Computed values

Compound	Symmetry	Case	Method	Remark	Surface energy [J m⁻²]	experimental value
Pb5SnTe6	C2/m	(010)-oriented surface, 20.4-Å-thick slab	PET-OMat-S (machine-learned potential)	-	0.26	-
Heusler Ni2TaAl	-	(211)-oriented surface, nonmagnetic calculation	DFT (r2SCAN)	-	2.51	-
Ni3Cu	P4/mmm	(100)-oriented surface, top layer a half-occupied layer of NiCu, then 2 Ni	DFT (r2SCAN)	-	2.39	-
Li13Cr3Mn2Si10HF10	P4/mmm	(112)-oriented surface, nonmagnetic calculation	DFT (r2SCAN)	perhaps lowered by a distortion	1.03	-
cubic perovskite BaGeO3	Pm-3m	(211)-oriented surface	r2SCAN+rVV10	-	0.72	-
ordered Cs0.8K0.2Au	P4/mmm	(110)-oriented surface, 11.7-Å-thick slab	WC	-	0.23	-
GeSiTe3	P-31m	(10-13)-oriented surface	r2SCAN+D4	-	0.22	-
Mg2SeS	P-4m2	(113) surface	DFT (r2SCAN)	-	0.76	-
KNaSb2Se4	P2/c	(100) surface	r2SCAN+rVV10	-	0.35	-
LaMgSiPS6	R3	(0001)-oriented surface	DFT (r2SCAN)	-	0.03	-
Ag3In8Ga	C2	(22-1)-oriented surface	DFT (PBEsol)	-	0.67	-
ZrPd4Zn5	P4/mmm	(110)-oriented surface, 8.7-Å-thick slab	DFT (PBEsol)	-	1.47	-
ZnSe	P6_222	(10-10)-oriented surface	r2SCAN+rVV10	-	0.51	ZnSe (F-43m): surface energy = 0.6 J/m² ((110) face, fracture energy, fracture experiments)
LiGaGe2Si5As2	P1	(001)-oriented surface	r2SCAN+rVV10	may be polar	0.82	-
Y3Ge5	P-62c	(11-22)-oriented surface	DFT (r2SCAN)	-	0.89	-
Cs2CdPb	Cmcm	(311) surface	r2SCAN+rVV10	perhaps lowered by a distortion	0.38	-